{"formula": "NiTaO3", "sg": "P-1, No. 2", "xc": "r²SCAN+U", "remark": "without scattering by spins", "lattice thermal conductivity along the a axis at 300 K from the Boltzmann transport equation with r2SCAN+U [W/mK]": 3.44, "κ_lat,b (300 K, BTE, r²SCAN+U) [W/mK]": 3.83, "r²SCAN+U Boltzmann transport lattice thermal conductivity κ_lat along [001] at 300 K [W/mK]": 2.96, "r2SCAN+U Boltzmann-transport lattice thermal conductivity κl along the highest-κ direction at 300 K [W/mK]": 3.92, "average lattice thermal conductivity of the isotopically pure crystal at 300 K (BTE, r2SCAN+U) [W/mK]": 3.41}